Calculated properties

rev-vdW-DF2 predicts that CdSn2O2Cl2 in C2/m has a unit cell volume (Z = 2) of 298.3 Å³.

HISS+SOC predicts that Ta2TiCN2 in Ama2 has a cell volume V (24 atoms) of 265.4 Å³ and a volume per atom of 11.06 Å³.